First-principles data

Crystal  Space group  System  Theory  Remark  Result
strontium lanthanum gallate (SrLaGaO₄)  I4mm  oxygen-site nitrogen, site 4b at 0 0.5 0.15, in the growth that favours it most  r²SCAN with HSE06 band edges  further charges may be stable  formation energy for EF in the middle of the band gap 2.29 eV
Co₂Fe₆VO₈(PO₄)₃  Pm  -  r²SCAN+U  -  total magnetic moment per atom 0.06 Bohr magnetons per atom
ScUS3  Cmcm  -  r²SCAN  -  energy above the convex hull 0.0 meV atom⁻¹; cohesive energy 5.77 eV/atom; crystal density 5.94 g/cm3; formation energy per atom including spin-orbit coupling -2.079 eV/atom
La₃Pd₄Ge₂Si₂  Immm  -  r²SCAN  -  formation energy -0.96 eV/atom
film of Cu(100) on Gd₃GaO₆(110)  -  -  r²SCAN+rVV10 with HSE06 band edges  this method failed a lab check: a barrier's change between two metals on one substrate; 4f levels left out  electron barrier height 2.09 eV; hole barrier height 3.24 eV
HZO (HfZrO₄)  I4̄m2  at 2.5 GPa  HSE06+BSE  -  ground-state direct-exciton binding energy 0.584 eV; photon energy of the first optically allowed exciton resonance 5.143 eV; refractive index n at 589 nm with electron-hole interaction 2.140
CaNiRh₂B  P4/mmm  -  r²SCAN  -  interband ε2 at 0.5 eV 19; interband ε2 at 0.75 eV 16; interband ε2 at 1 eV 21; interband ε2 at 1.25 eV 26; interband ε2 at 1.5 eV 31; interband ε2 at 2 eV 27
Ti2TaGe6  C222  -  PET-MAD-S 1.6 (machine-learned potential)  -  lowest optical-branch frequency at the BZ center (negative for an imaginary mode) 100.8 cm⁻¹
Sc2InN  Cmcm  (001) surface, 11.2 Å film  BLYP  -  computed band gap Eg 0.00 eV
ScZrTaO₆  P4₂nm  at 20 GPa  HSE06+BSE  -  refractive index n at 589 nm with electron-hole interaction 2.322
PbZnSSe  P6₃mc  -  LDA  doubtful: it includes the strain energy of another functional's geometry  formation energy -0.53 eV/atom
Hf₂Ta₂C₃(001) slab  C2/m  5.3 Å film  PBEsol  -  work function φ 3.92 eV
thortveitite (scandium disilicate)  -  silicon-site phosphorus  DD-RSH-CAM  -  (+/-) charge transition level above the VBM 7.18 eV; (+/-) charge transition level below the CBM 1.52 eV
CuS2O7  P-1  -  r²SCAN  -  first moment of the normalized copper partial phonon density of states 190 cm⁻¹; first moment of the normalized sulfur partial phonon density of states 667 cm⁻¹; first moment of the normalized oxygen partial phonon density of states 521 cm⁻¹
LiCa₂InGe₂  Pnma  -  r²SCAN shifted to the HSE06 gap  -  long-wavelength refractive index 4.25; high-frequency dielectric constant ε∞ 18.1; refractive index at 589 nm 5.20; optical anisotropy Δn in the long-wavelength limit 0.384; birefringence Δn at 589 nm 0.973; direct absorption edge (α = 1 μm⁻¹) 0.74 eV
BaCaZnBiAs  Cmc2₁  -  r²SCAN  -  volume per atom 30.1 A^3/atom